Simulation summary

formula; space group; theory; result
AlZn3Y2; Imm2; DFT (r2SCAN); "average Bader charge of Y 1.63 e; average Bader charge of Zn -1.17 e; average Bader charge of Al 0.25 e"
IrMgY2O6; R3; DFT (r2SCAN); "average Bader charge of Y 2.24 e; average Bader charge of Mg 1.76 e; average Bader charge of Ir 1.71 e; average Bader charge of O -1.32 e"
CaCuGe2; Cmcm; DFT (r2SCAN); "average Bader charge of Ca 1.41 e; average Bader charge of Cu -0.32 e; average Bader charge of Ge -0.54 e"
MgAg6Zn; P4/mmm; DFT (r2SCAN); "average Bader charge of Mg 1.57 e; average Bader charge of Ag -0.31 e; average Bader charge of Zn 0.31 e"
Mo4Y4O11; Pbam; r²SCAN+U; "average Bader charge of Y 2.24 e; average Bader charge of Mo 1.45 e; average Bader charge of O -1.34 e"
Al2TlRbCl8; R-3; r²SCAN+rVV10; "average Bader charge of Rb 0.89 e; average Bader charge of Tl 0.81 e; average Bader charge of Al 2.46 e; average Bader charge of Cl -0.83 e"
VGa3Li2O8; P1; DFT (r2SCAN); "average Bader charge of Li 0.90 e; average Bader charge of Ga 1.93 e; average Bader charge of V 2.29 e; average Bader charge of O -1.24 e"
Cu3RhSr; Cmcm; DFT (r2SCAN); "average Bader charge of Sr 1.32 e; average Bader charge of Rh -0.62 e; average Bader charge of Cu -0.23 e"
Sn6Ag6Ba; Immm; DFT (r2SCAN); "average Bader charge of Ba 1.18 e; average Bader charge of Ag -0.20 e; average Bader charge of Sn 0.00 e"
Ba8Pd3Pt; R-3m; r²SCAN+rVV10; "average Bader charge of Ba 0.83 e; average Bader charge of Pd -1.62 e; average Bader charge of Pt -1.79 e"
CaCuP2O7; P-1; r²SCAN+U; "average Bader charge of Ca 1.68 e; average Bader charge of Cu 1.34 e; average Bader charge of P 3.88 e; average Bader charge of O -1.54 e"
Zr2PaLi3Se6; C2/m; DFT (r2SCAN); "average Bader charge of Li 0.91 e; average Bader charge of Pa 1.94 e; average Bader charge of Zr 1.72 e; average Bader charge of Se -1.35 e"
Zn2Pt2Mg; P4/mbm; DFT (r2SCAN); "average Bader charge of Mg 1.60 e; average Bader charge of Pt -1.24 e; average Bader charge of Zn 0.44 e"
KFe(SO4)2; C2/m; r²SCAN+U; "average Bader charge of K 0.91 e; average Bader charge of Fe 2.07 e; average Bader charge of S 4.11 e; average Bader charge of O -1.40 e"
AlZnAg2; Pmm2; DFT (r2SCAN); "average Bader charge of Ag -0.54 e; average Bader charge of Zn 0.03 e; average Bader charge of Al 1.05 e"
AlRu6Ta5; Immm; DFT (r2SCAN); "average Bader charge of Ta 1.22 e; average Bader charge of Ru -1.33 e; average Bader charge of Al 1.88 e"
InZnRh; P-62m; DFT (r2SCAN); "average Bader charge of Rh -0.90 e; average Bader charge of Zn 0.30 e; average Bader charge of In 0.60 e"
ScBiSe3; P2_1/m; r²SCAN+rVV10; "average Bader charge of Bi 1.15 e; average Bader charge of Sc 1.81 e; average Bader charge of Se -0.98 e"
InHg2CsI4; P1; r²SCAN+rVV10; "average Bader charge of Cs 0.84 e; average Bader charge of Hg -0.03 e; average Bader charge of In 1.13 e; average Bader charge of I -0.47 e"
InCoY3; P-1; DFT (r2SCAN); "average Bader charge of Y 1.33 e; average Bader charge of Co -2.17 e; average Bader charge of In -1.81 e"
Hf7Co2Bi2; Imm2; DFT (r2SCAN); "average Bader charge of Hf 1.04 e; average Bader charge of Co -2.24 e; average Bader charge of Bi -1.39 e"
CoMnTi2; P4/mmm; DFT (r2SCAN); "average Bader charge of Ti 1.25 e; average Bader charge of Mn -1.05 e; average Bader charge of Co -1.45 e"
C12H9Cl2N5OZn2; C2/c; r²SCAN+rVV10; "average Bader charge of Zn 1.25 e; average Bader charge of C 0.36 e; average Bader charge of O -1.30 e; average Bader charge of N -1.13 e; average Bader charge of H 0.17 e; average Bader charge of Cl -0.68 e"
Ru6ZrSc5; Immm; DFT (r2SCAN); "average Bader charge of Sc 1.49 e; average Bader charge of Zr 1.46 e; average Bader charge of Ru -1.49 e"